DFT results

lanthanum zirconium oxide (La2Zr2O7) in Fd-3m / revPBE / elastic constant C33 254 GPa / elastic constant C44 80.6 GPa / elastic constant C66 80.6 GPa
GaLaB2O6 in R-3 / DFT (r2SCAN) / elastic constant C33 177.9 GPa / elastic constant C44 49.08 GPa / Poisson's ratio (Hill average) 0.343 / longitudinal speed of sound in a polycrystal 6.936 km/s / transverse speed of sound in a polycrystal 3.389 km/s / elastic Debye temperature 509.5 K
cubic strontium difluoride in Fm-3m / rVV10 / elastic constant C33 123 GPa / elastic constant C44 30.9 GPa / elastic constant C66 30.9 GPa; vs expt.: C44 31 GPa (single crystal)
AlB2-type ScB2 in P6/mmm / revPBE+D3 / elastic constant C33 399 GPa / elastic constant C44 209 GPa / elastic constant C66 245 GPa
Ti3C2As in P6_3/mmc / DFT (PBEsol) / elastic constant C33 317.7 GPa / elastic constant C44 164.4 GPa / Poisson's ratio (Hill average) 0.291 / longitudinal speed of sound in a polycrystal 7.671 km/s / transverse speed of sound in a polycrystal 4.163 km/s / elastic Debye temperature 606.0 K